Simulation summary

afwillite (Ca3Si2O6(OH)2·2H2O) / DFT (r2SCAN) / stiffness coefficient c46: -5.3 GPa
MnH10C8O12 [P-1] / r2SCAN+U+rVV10 / stiffness coefficient c24: 15.5 GPa / stiffness coefficient c25: -5.6 GPa / stiffness coefficient c26: -27.0 GPa / stiffness coefficient c34: 16.3 GPa / stiffness coefficient c35: 7.5 GPa / stiffness coefficient c36: -0.3 GPa
MgSeO4 (magnesium selenate) [Pnma] / DFT (r2SCAN) / stiffness coefficient c11: 172 GPa / stiffness coefficient c12: 39.7 GPa / stiffness coefficient c13: 57.6 GPa / stiffness coefficient c22: 95.9 GPa / stiffness coefficient c23: 26.3 GPa / stiffness coefficient c33: 109 GPa
Ca3Zn2Al7 [R-3m] / DFT (r2SCAN) / stiffness coefficient c11: 123 GPa / stiffness coefficient c12: 29.4 GPa / stiffness coefficient c13: 40.3 GPa / stiffness coefficient c33: 127 GPa / stiffness coefficient c44: 50.6 GPa / stiffness coefficient c14: -1.4 GPa
La3Ni4Ge2Si2 [Immm] / DFT (r2SCAN) / stiffness coefficient c11: 150 GPa / stiffness coefficient c12: 69.9 GPa / stiffness coefficient c13: 76.1 GPa / stiffness coefficient c22: 175 GPa / stiffness coefficient c23: 85.0 GPa / stiffness coefficient c33: 176 GPa
Ag8InGa2 [C2/m] / DFT (r2SCAN) / stiffness coefficient c11: 125 GPa / stiffness coefficient c12: 86.7 GPa / stiffness coefficient c13: 65.7 GPa / stiffness coefficient c22: 111 GPa / stiffness coefficient c23: 88.1 GPa / stiffness coefficient c33: 134 GPa
ordered Mg1.5Zn0.5Pd [P4/mmm] / DFT (r2SCAN) / stiffness coefficient c11: 102 GPa / stiffness coefficient c12: 76.5 GPa / stiffness coefficient c13: 72.4 GPa / stiffness coefficient c33: 101 GPa / stiffness coefficient c44: 64.7 GPa / stiffness coefficient c66: 61.3 GPa
YNi3ZnAl [P2/m] / DFT (r2SCAN) / stiffness coefficient c46: -7.3 GPa
UCoGe [P6_3/mmc] / DFT (r2SCAN) / stiffness coefficient c11: 185 GPa / stiffness coefficient c12: 93.6 GPa / stiffness coefficient c13: 76.3 GPa / stiffness coefficient c33: 132 GPa / stiffness coefficient c44: 67.2 GPa
Sc3Mn2RhGe3 [Amm2] / DFT (r2SCAN) / stiffness coefficient c11: 180 GPa / stiffness coefficient c12: 60.7 GPa / stiffness coefficient c13: 81.7 GPa / stiffness coefficient c22: 179 GPa / stiffness coefficient c23: 61.7 GPa / stiffness coefficient c33: 200 GPa
Ru3Al2B2 [Cmmm] / DFT (r2SCAN) / stiffness coefficient c44: 116 GPa / stiffness coefficient c55: 150 GPa / stiffness coefficient c66: 102 GPa
C14H12N4O3 [P-1] / r2SCAN+rVV10 / stiffness coefficient c45: 2.1 GPa / stiffness coefficient c46: -1.5 GPa / stiffness coefficient c56: -0.9 GPa
Ag2NbF8 [C2/m] / r2SCAN+rVV10 / stiffness coefficient c44: 5.1 GPa / stiffness coefficient c55: 15.4 GPa / stiffness coefficient c66: 0.7 GPa / stiffness coefficient c15: -10.7 GPa / stiffness coefficient c25: -0.6 GPa / stiffness coefficient c35: -21.8 GPa
β-hafnium tetrafluoride / DFT (r2SCAN) / stiffness coefficient c46: -2.7 GPa
MgCoGa2 [P2_1/c] / DFT (r2SCAN) / stiffness coefficient c46: -1.7 GPa
La3IrBiO [P2_1/m] / r2SCAN+rVV10 / stiffness coefficient c11: 71.7 GPa / stiffness coefficient c12: 45.7 GPa / stiffness coefficient c13: 35.5 GPa / stiffness coefficient c22: 110 GPa / stiffness coefficient c23: 33.0 GPa / stiffness coefficient c33: 91.3 GPa